Compound  Symmetry  Functional  Remark  Total magnetic moment [μB per formula unit]
Sr3TiGeO7  I4mm  r2SCAN  -  0.00
tetragonal Ba3MnS5  I4/mcm, No. 140  r²SCAN+rVV10  -  0.00
cubic CsMgF3 (cesium magnesium fluoride)  Pm-3m, No. 221  r²SCAN+rVV10  -  0.00
tetragonal Fe6GaSi  P4/mmm, No. 123  PBEsol  -  10.78
orthorhombic W3Te3Se2S  Pnnm, No. 58  r²SCAN+rVV10  -  0.00
orthorhombic Fe2CoCu  Cmmm, No. 65  PBEsol  another spin order may be lower  6.61
monoclinic Ag2Zr2CrF14  C2, No. 5  PBE+U  another spin order may be lower  4.01
rhombohedral RbHf3TiN5  R3m, No. 160  r2SCAN  -  0.00
orthorhombic V5Si  Cmmm, No. 65  r2SCAN  the magnetic order is undecided  0.00
monoclinic Si6O11(C4H10N2)(OH)2  C2/c, No. 15  HSE06  -  0.00
trigonal Sb3Te2S  P-3m1, No. 164  vdW-DF-cx  -  0.00
orthorhombic Ba2SrCl6  Immm, No. 71  r²SCAN+rVV10  -  0.00
Co4PtNiAl2  Cmmm  LDA  another spin order may be lower  5.08
tetragonal LiFe2Co4Al  P4/mmm, No. 123  r2SCAN  -  10.6
hexagonal VReSe4  P-6m2, No. 187  vdW-DF2  another spin order may be lower  1.18
hexagonal In2S3 (indium sulfide)  P61, No. 169  HSE06  -  0.00